First-principles data

PET-MAD-S 1.6 (machine-learned potential) predicts that ordered In₂Se₀.₅S₀.₅ (space group R3̄m, #166) (2/2 superlattice) has a Voigt–Reuss–Hill shear modulus of 16.09 GPa, a modulus of elasticity (Hill average) of 39.80 GPa, an elastic stiffness constant C11 of 41.56 GPa, an elastic stiffness constant C12 of 13.63 GPa, an elastic stiffness constant C13 of 17.52 GPa and an elastic stiffness constant C33 of 47.49 GPa.
MACE-MPA-0 (machine-learned potential) gives TiMoN (space group P4/nmm, #129) a Voigt–Reuss–Hill shear modulus of 88.06 GPa, a modulus of elasticity (Hill average) of 234.0 GPa, an elastic stiffness constant C11 of 348.2 GPa, an elastic stiffness constant C12 of 157.0 GPa, an elastic stiffness constant C13 of 166.9 GPa and an elastic stiffness constant C33 of 369.1 GPa.
MACE-MPA-0 (machine-learned potential) gives YRh₂GaSi (space group P4/nmm, #129) a Voigt–Reuss–Hill shear modulus of 36.60 GPa, a modulus of elasticity (Hill average) of 100.3 GPa, an elastic stiffness constant C11 of 176.9 GPa, an elastic stiffness constant C12 of 89.16 GPa, an elastic stiffness constant C13 of 113.6 GPa and an elastic stiffness constant C33 of 173.5 GPa.
PET-OMAD-S (machine-learned potential) gives Sc₃RuIr₂Pb₃ (space group P6̄2m, #189) a Voigt–Reuss–Hill shear modulus of 59.42 GPa, a modulus of elasticity (Hill average) of 153.4 GPa, an elastic stiffness constant C11 of 220.9 GPa, an elastic stiffness constant C12 of 112.5 GPa, an elastic stiffness constant C13 of 72.38 GPa and an elastic stiffness constant C33 of 166.7 GPa.
PET-OMAD-S (machine-learned potential) predicts that ordered Al₀.₅Ga₁.₅Te₃ (space group P1, #1) has a Voigt–Reuss–Hill shear modulus of 18.39 GPa, a modulus of elasticity (Hill average) of 44.81 GPa, a VRH Poisson's ratio of 0.218, a vL (polycrystal) of 3.068 km s⁻¹, a transverse sound velocity vt of the polycrystalline aggregate of 1.841 km s⁻¹ and a Debye temperature ΘD from the average sound velocity of 193.8 K.
SevenNet-l3i5 (machine-learned potential) predicts that Sr₂Co₂GaGe (space group P4mm, #99) has a Voigt–Reuss–Hill shear modulus of 19.94 GPa, a modulus of elasticity (Hill average) of 52.35 GPa, an elastic stiffness constant C11 of 92.77 GPa, an elastic stiffness constant C12 of 29.08 GPa, an elastic stiffness constant C13 of 32.72 GPa and an elastic stiffness constant C33 of 55.42 GPa.
PET-OMat-S (machine-learned potential) predicts that Ti₂PdCoZn₂In₂ (space group P4̄m2, #115) has a Voigt–Reuss–Hill shear modulus of 28.11 GPa, a modulus of elasticity (Hill average) of 78.21 GPa, an elastic stiffness constant C11 of 180.5 GPa, an elastic stiffness constant C12 of 68.39 GPa, an elastic stiffness constant C13 of 112.6 GPa and an elastic stiffness constant C33 of 130.5 GPa.
SevenNet-0 (machine-learned potential) gives ordered RbInSi₀.₅Ge₁.₅O₆ (space group P1, #1) a Voigt–Reuss–Hill shear modulus of 41.72 GPa, a modulus of elasticity (Hill average) of 107.9 GPa, a VRH Poisson's ratio of 0.293, a vL (polycrystal) of 5.392 km s⁻¹, a transverse sound velocity vt of the polycrystalline aggregate of 2.919 km s⁻¹ and a Debye temperature ΘD from the average sound velocity of 400.3 K.